{"formula": "CuZn2AlSe4", "sg": "I-42m, no. 121", "case": "Se-site N", "xc": "r2SCAN with HSE06 band edges", "remark": "further charges may be stable", "charge-state transition level (−/0) referenced to the VBM [eV]": 0.43, "charge-state transition level (−/0) under the CBM [eV]": 1.81}
{"formula": "Sr2MgSbO6", "sg": "Fm-3m, no. 225", "xc": "r2SCAN meta-GGA", "second-order elastic constant C11 [GPa]": 243, "second-order elastic constant C12 [GPa]": 76.3, "second-order elastic constant C44 [GPa]": 62.9}
{"formula": "PdZrF6", "sg": "R-3, no. 148", "xc": "r2SCAN meta-GGA", "remark": "without LO-TO splitting", "highest Γ-point phonon frequency [cm-1]": 638}
{"formula": "Ag4GeO5", "sg": "I4, no. 79", "xc": "r2SCAN meta-GGA", "V_zz(Ag) [×10²¹ V/m²]": 4.11, "asymmetry parameter η of the Ag EFG tensor": 0.86, "V_zz(Ge) [×10²¹ V/m²]": 4.66, "asymmetry parameter η of the Ge EFG tensor": 0.00, "absolute value of eQV_zz/h at the germanium nucleus [MHz]": 22.1, "max. NQR freq. (Ge) [MHz]": 3.68}
{"formula": "distrontium nitride (Sr2N)", "sg": "R-3m, no. 166", "case": "(01-111) surface plane, outermost layer Sr, subsurface Sr, N and Sr", "xc": "r2SCAN+rVV10", "work function φ [eV]": 2.65}
{"formula": "Ba3Cu2Si4", "sg": "C2/m, no. 12", "xc": "r2SCAN meta-GGA", "formation energy from the elements [eV per atom]": -0.42}
{"formula": "CoPt", "sg": "Cmcm, no. 63", "xc": "r2SCAN meta-GGA", "average net Bader charge per Co atom [e]": 0.51, "average net Bader charge per Pt atom [e]": -0.51}
{"formula": "La3Cu4Ge4", "sg": "Immm, no. 71", "xc": "r2SCAN meta-GGA", "average Bader volume per La atom [Å3]": 21.4, "average Bader volume per Cu atom [Å3]": 15.6, "average Bader volume per Ge atom [Å3]": 22.8}
{"formula": "MgBe2P2", "sg": "P-3m1", "case": "electrons", "xc": "r2SCAN + spin-orbit coupling", "Seebeck coefficient α for a doping density of 1e+18/cm³ at room temperature [uV/K]": -411, "Seebeck coefficient α for a doping density of 1e+19/cm³ at room temperature [uV/K]": -220, "Seebeck coefficient α for a doping density of 1e+20/cm³ at room temperature [uV/K]": -72}
{"formula": "MgNiPt2", "sg": "P4/mmm, no. 123", "xc": "r2SCAN meta-GGA", "V_zz(Mg) [×10²¹ V/m²]": -0.04, "asymmetry parameter η of the Mg EFG tensor": 0.00, "absolute value of eQV_zz/h at the magnesium nucleus [MHz]": 0.212, "max. NQR freq. (Mg) [MHz]": 0.063, "V_zz(Ni) [×10²¹ V/m²]": 6.01, "asymmetry parameter η of the Ni EFG tensor": 0.00}
{"formula": "Ga2Al4Sb3As3", "sg": "Pmm2, no. 25", "xc": "TASK", "harmonic mean of the directional hole effective masses [m_0]": 0.219}
{"formula": "Na2ZnPtO4", "sg": "P2/c", "xc": "r2SCAN meta-GGA", "K_0 [GPa]": 120}
{"formula": "lanthanum vanadium trioxide (LaVO3)", "sg": "P21/c, no. 14", "xc": "r2SCAN+U", "√⟨u_a²⟩ of O at 298 K [Å]": 0.083, "b-axis RMS displacement of O at 298 K [Å]": 0.088, "u_rms,∥c(O, 298 K) [Å]": 0.083}
{"formula": "brannerite-type zinc metavanadate", "sg": "C2/m, no. 12", "case": "holes", "xc": "HSE06 + spin-orbit coupling", "Seebeck coefficient α for a doping density of 1e+18/cm³ at 900 K [uV/K]": 763, "Seebeck coefficient α for a doping density of 1e+19/cm³ at 900 K [uV/K]": 565, "Seebeck coefficient α for a doping density of 1e+20/cm³ at 900 K [uV/K]": 367, "Seebeck coefficient α for a doping density of 1e+21/cm³ at 900 K [uV/K]": 178}
{"formula": "non-crystalline GeO2-SiO2-TiO2-Ta2O5 (28.9 mol% SiO2, 24.4 mol% TiO2 and 11.1 mol% Ta2O5, balance GeO2)", "xc": "r2SCAN+rVV10", "remark": "a learned potential made the glass", "c_v (harmonic, 100 K) [J g⁻¹ K⁻¹]": 0.196, "c_v (harmonic, 150 K) [J g⁻¹ K⁻¹]": 0.292, "c_v (harmonic, 200 K) [J g⁻¹ K⁻¹]": 0.368, "c_v (harmonic, 250 K) [J g⁻¹ K⁻¹]": 0.429, "c_v (harmonic, 300 K) [J g⁻¹ K⁻¹]": 0.477, "c_v (harmonic, 400 K) [J g⁻¹ K⁻¹]": 0.546}
{"formula": "K4BeP2", "sg": "R-3m, no. 166", "case": "native K interstitial", "xc": "r2SCAN+rVV10 with HSE06 band edges", "charge-state transition level (0/+) referenced to the VBM [eV]": 1.81, "charge-state transition level (0/+) under the CBM [eV]": 0.08}